r²SCAN + spin-orbit coupling predicts that LiScAs2O7 [C2] has a valence-band spin-splitting energy of 0.00 meV and a SOC-induced conduction-band spin splitting of 0.00 meV. r²SCAN + spin-orbit coupling predicts that Ca₂NbN₃ [Cmce, no. 64] has a valence-band spin-splitting energy of 0.00 meV, a valence-band spin-splitting constant of 0.00 eV Å, a SOC-induced conduction-band spin splitting of 0.00 meV and a conduction-band spin-splitting coefficient α of 0.00 eV Å.